Simulation summary

Q: What does r2SCAN meta-GGA give for CIn3Zr5 [P63/mcm, #193]?
A: The total spin moment is 0.00 μB per formula unit.

Task: estimate the GGA-PBEsol result for FeH2Sn [Cmmm, #65] (remark: another spin order may be lower).
Answer: total spin moment 1.97 μB per formula unit

Q: What does GGA-PBEsol give for Nb6PdPt [Pm-3, #200]?
A: The total spin moment is 0.00 μB per formula unit.

Task: estimate the vdW-DF-cx result for Ge3V5 [I4/mcm, #140].
Answer: total spin moment 0.00 μB per formula unit

Task: estimate the r2SCAN meta-GGA result for CaAu6Ge2 [P4/mmm].
Answer: total spin moment 0.00 μB per formula unit

Task: estimate the r2SCAN meta-GGA result for AlCo5Ti2 [I41/amd, #141].
Answer: total spin moment 6.54 μB per formula unit

Q: What does r2SCAN+rVV10 give for BaTl4As2 [Cmmm]?
A: The total spin moment is 0.00 μB per formula unit.

Task: estimate the r2SCAN+rVV10 result for AsCdF7Hg2 [P31c, #159].
Answer: total spin moment 0.00 μB per formula unit

Task: estimate the rVV10 result for PtNiCu2 [P4mm] (remark: doubtful).
Answer: total spin moment 0.36 μB per formula unit

Task: estimate the r2SCAN meta-GGA result for Co2Ni5Pd [P4/mmm, #123].
Answer: total spin moment 8.06 μB per formula unit

Task: estimate the r2SCAN meta-GGA result for Sc3ZrN4 [Pm-3m].
Answer: total spin moment 0.00 μB per formula unit

Q: What does r2SCAN meta-GGA give for Bi2CaPa [R-3m, #166] (remark: the magnetic order is undecided)?
A: The total spin moment is 0.00 μB per formula unit.